With AM05, we obtain for rhombohedral Ga4 In1 P3 Sb2 [R3m] a unit-cell volume (hexagonal axes) of 736.7 Å³ and a number of atoms in the cell of 30.
With PBEsol, we obtain for monoclinic Ge3 La3 Ru2 [C2/m] a unit-cell volume of 360.0 Å³ and a number of formula units Z of 2.
With PBE, we obtain for hexagonal Cl3 N3 Ni2 Sc2 [P6̄m2] a unit-cell volume of 152.5 Å³ and a number of formula units Z of 1.
Calculations on CdMg4S2Se3 [R3m] with LDA yield a unit-cell volume (hexagonal axes) of 731.4 Å³ and a number of formula units Z of 3.
With PBE+U, we obtain for monoclinic Mn3 Na2 O16 Te3 [C2] a unit-cell volume of 567.8 Å³, a number of formula units Z of 2 and a volume per atom of 11.83 Å³.
With PBEsol, we obtain for monoclinic As1 Ge2 Hg2 N3 [C2] a unit-cell volume of 254.7 Å³, a number of formula units Z of 2 and a volume per atom of 15.92 Å³.
With r2SCAN, we obtain for orthorhombic Au1 La2 Rh1 [Amm2] a unit-cell volume of 205.9 Å³ and a number of atoms in the cell of 8.
Calculations on B2 PdAl with LDA yield a unit-cell volume (2 atoms) of 27.61 Å³.
Calculations on monoclinic Al8 Cd2 Ni1 Pt1 [P2/m] with PBEsol yield a unit-cell volume of 216.4 Å³, a number of formula units Z of 1 and a volume per atom of 18.03 Å³.
With r2SCAN+rVV10, we obtain for monoclinic Hf1 N4 Ti4 [Cm] a unit-cell volume (18 atoms) of 196.0 Å³.
With r2SCAN, we obtain for Zr4NbZn3 [P4/mmm] a unit-cell volume (8 atoms) of 151.6 Å³.
With r2SCAN, we obtain for Fe3Pd [Fm-3m] a unit-cell volume of 206.2 Å³ and a number of formula units Z of 4.
With LC-ωPBE, we obtain for hexagonal K1 Na1 P1 Rb1 [P6₃mc] a unit-cell volume (8 atoms) of 250.7 Å³ and a volume per atom of 31.33 Å³.
With LAK, we obtain for monoclinic CdSiO₃ (cadmium metasilicate) [P2₁/c] a unit-cell volume (60 atoms) of 779.4 Å³.
Calculations on trigonal Fe₂Si (diiron silicide) [P3̄m1] with PBEsol yield a unit-cell volume (Z = 2) of 63.27 Å³ and a volume per atom of 10.55 Å³.
Calculations on tetragonal O8 Sb2 Sc1 Y1 [I4̄m2] with r2SCAN yield a unit-cell volume of 331.7 Å³ and a number of atoms in the cell of 24.
Calculations on orthorhombic Ga1 Se8 Ti2 V2 [Imm2] with r2SCAN yield a unit-cell volume (26 atoms) of 566.3 Å³.
With LDA, we obtain for tetragonal As1 Ge1 Te2 Zr2 [P4̄m2] a unit-cell volume (Z = 1) of 126.2 Å³.
With MACE-MPA-0 (machine-learned potential), we obtain for hexagonal Al1 Cu1 Nb1 [P6₃/mmc] a unit-cell volume (Z = 2) of 89.65 Å³.
Calculations on monoclinic Br6 I2 Na3 U1 [C2/m] with r2SCAN+U yield a unit-cell volume of 854.9 Å³ and a number of formula units Z of 2.
With r2SCAN, we obtain for Ag5Au2Zn12 [C2/m] a unit-cell volume of 596.6 Å³ and a number of atoms in the cell of 38.
Calculations on rhombohedral Mg1 S1 Se1 Sr1 [R3m] with MACE-MPA-0 (machine-learned potential) yield a unit-cell volume (hexagonal axes) of 291.2 Å³, a number of formula units Z of 3 and a volume per atom of 24.27 Å³.
With PBEsol, we obtain for cubic Cd2 Si1 [Fm3̄m] a unit-cell volume of 256.3 Å³, a number of formula units Z of 4 and a volume per atom of 21.35 Å³.
Calculations on trigonal Cd5 Mg1 O6 [P3m1] with PBE yield a unit-cell volume of 193.7 Å³ and a number of atoms in the cell of 12.
Calculations on cubic BSb (boron antimonide) [F4̄3m] with MACE-MPA-0 (machine-learned potential) yield a unit-cell volume of 149.0 Å³ and a number of formula units Z of 4.
With r2SCAN, we obtain for Sc3RuSi3 [C2/m] a unit-cell volume of 488.0 Å³, a number of atoms in the cell of 28 and a volume per atom of 17.43 Å³.
With PBEsol, we obtain for B2 NbRu [Pm3̄m] a unit-cell volume (2 atoms) of 30.86 Å³.
Calculations on tetragonal Ga1 Na1 Te2 [I4/mcm] with r2SCAN+rVV10 yield a unit-cell volume of 454.7 Å³, a number of atoms in the cell of 16 and a volume per atom of 28.42 Å³.
Calculations on tetragonal C4 Si3 Zr1 [P4̄m2] with SevenNet-0 (machine-learned potential) yield a unit-cell volume of 94.75 Å³ and a number of formula units Z of 1.
Calculations on Sb [P4/mmm] with CHGNet 0.3.0 (machine-learned potential) yield a unit-cell volume of 30.24 Å³ and a number of atoms in the cell of 1.
Calculations on monoclinic As1 Cu1 O4 [C2/m] with r2SCAN+D3(BJ) yield a unit-cell volume (Z = 2) of 125.8 Å³.
With SevenNet-l3i5 (machine-learned potential), we obtain for tetragonal Mg1 Rh5 Ta4 [P4/mmm] a unit-cell volume of 161.9 Å³, a number of atoms in the cell of 10 and a volume per atom of 16.19 Å³.